DFT results

SnSiC$_{2}$ (space group P6$_{3}$mc) (P3m1-type order, 50% pairs of dissimilar atoms) was studied in r²SCAN+rVV10 (remark: doubtful: it includes the strain energy of another functional's geometry), where its total energy minus that of the P3m1 configuration in which 25% of pairs are unlike equals -12.04 meV/atom.